First-principles data

We ran TM on AuPd (P6̄m2, No. 187) and found that its conventional cell volume is 31.85 Å³ and its number of formula units Z is 1.
We ran HSE on Ta₂Co₂AlP (I4̄2d, No. 122) and found that its cell volume V is 348.3 Å³, its number of atoms in the cell is 24 and its volume per atom is 14.51 Å³.